Simulation summary

With r2SCAN, we obtain for Ti3P-type Ta<sub>3</sub>Ge an E<sub>form</sub> of -0.33 eV per atom.

With r²SCAN+rVV10, we obtain for TiSn2O6 (P42/mnm) an E<sub>form</sub> of -2.40 eV per atom.

With r2SCAN, we obtain for orthorhombic K<sub>2</sub>SiN<sub>2</sub> (Ibam) an E<sub>form</sub> of -0.71 eV per atom.

Calculations on orthorhombic Ni-Cu-Zn compound Ni<sub>5</sub>Cu<sub>6</sub>Zn (Cmmm) with r2SCAN yield an E<sub>form</sub> of 0.05 eV per atom.

With optPBE-vdW, we obtain for Hf3Zn (P4/mmm) an E<sub>form</sub> of -0.10 eV per atom.

With HSE06, we obtain for LaNiSb (P63/mmc) (remark: doubtful: it includes the strain energy of another functional's geometry) an E<sub>form</sub> of -1.06 eV per atom.

With r2SCAN, we obtain for KOsF6 (R-3) an E<sub>form</sub> of -2.41 eV per atom.

With r2SCAN, we obtain for AgS2 (P2/c) an E<sub>form</sub> of -0.01 eV per atom.

With optB88-vdW, we obtain for orthorhombic Be<sub>2</sub>SnZn<sub>2</sub>S<sub>5</sub> (beryllium tin zinc sulfide) (Imm2) an E<sub>form</sub> of -0.91 eV per atom.

Calculations on SrLa2Cu3Ag3 (P-62m) with AM05 (remark: doubtful: it includes the strain energy of another functional's geometry) yield an E<sub>form</sub> of -0.13 eV per atom.

Calculations on triclinic LAMOX (P1) with r2SCAN yield an E<sub>form</sub> of -2.88 eV per atom.

With r2SCAN, we obtain for tetragonal La-Co-Ni compound La<sub>5</sub>Co<sub>2</sub>Ni (I4/mcm) an E<sub>form</sub> of 0.00 eV per atom.